DFT results

crystal, space group, case, theory, result, expt.
SnCdSe2, Pmmn, -, r2SCAN meta-GGA, calculated smallest valence-to-conduction band gap at the same k-point 0.872 eV, -
BaSr2CaO4, Cmmm, -2.4% biaxial strain in the (001) plane, B3LYP, calculated smallest valence-to-conduction band gap at the same k-point 4.665 eV, -
trigonal RbPtO6Cl, P312, "+1% uniaxial strain along [0001], other dimensions held", HSE06 hybrid DFT, calculated smallest valence-to-conduction band gap at the same k-point 3.418 eV, -
ZnTe (zinc telluride), -, +2.25% biaxial strain in the (111) plane, HSE06 hybrid DFT, calculated smallest valence-to-conduction band gap at the same k-point 1.928 eV, "unstrained ZnTe (zinc blende, F-43m): band gap 2.25 eV"
CdZn4O5, C2/m, -, r2SCAN meta-GGA, calculated smallest valence-to-conduction band gap at the same k-point 1.405 eV, -
orthorhombic InAlAsSb, Pmm2, +1.2% uniaxial strain along [010], HISS+SOC, calculated smallest valence-to-conduction band gap at the same k-point 1.076 eV; strain energy 1.136 meV atom⁻¹; tension-positive uniaxial stress 1.070 GPa, -
orthorhombic CClN, Pmmn, at 1.5 GPa, HSE06+D3, calculated smallest valence-to-conduction band gap at the same k-point 7.442 eV; hole effective mass mh* harmonically averaged over directions 3.664 m₀, -
orthorhombic Zn2SnO4 (zinc tin oxide), Cmmm, -, HSE06 hybrid DFT, calculated smallest valence-to-conduction band gap at the same k-point 2.624 eV, -
rhombohedral InGa4P2As3, R3m, at 3 GPa, r²SCAN+rVV10, calculated smallest valence-to-conduction band gap at the same k-point 1.187 eV, -
rhombohedral BaPbF6 (barium lead fluoride), R-3m, -, B3LYP, calculated smallest valence-to-conduction band gap at the same k-point 5.492 eV, -
monoclinic C4H6O2, P21/c, at 3 GPa, rMS-RPBEl, calculated smallest valence-to-conduction band gap at the same k-point 5.333 eV, -
rhombohedral Pb3Hg2S3Te2, R3m, -, HSE06 hybrid DFT, calculated smallest valence-to-conduction band gap at the same k-point 1.037 eV, -